Simulation summary

hexagonal NdGa₂ (0001)/rhombohedral Bi₂Te₂S (0001) stack
functional: r2SCAN+rVV10
shortest distance across: 3.22 Å
interface dipole: -0.424 eV

bcc niobium (111)/monoclinic Ga₄GeO₈ (201̄) stack
functional: r2SCAN+rVV10
shortest distance across: 2.02 Å
interface dipole: -2.37 eV

silica (110) [I4̄2d]/monoclinic niobium pentoxide (111) stack
functional: r2SCAN+rVV10
shortest distance across: 1.65 Å

P-43m Cu3VSe4(100) on Fd-3m Si(100)
functional: r2SCAN+rVV10
shortest distance across: 2.40 Å

trigonal Sb₂Te (0001)/chalcopyrite CaGeN₂ (110) stack
functional: r2SCAN+rVV10
shortest distance across: 2.04 Å
interface dipole: 1.23 eV

Fm-3m Ir(100) on Fm-3m CaS(100)
functional: r2SCAN+rVV10
shortest distance across: 2.46 Å
interface dipole: 2.73 eV

Pn-3m Cu2O(110) on Fm-3m GeTe(110), fit 2
functional: r2SCAN+rVV10
shortest distance across: 2.04 Å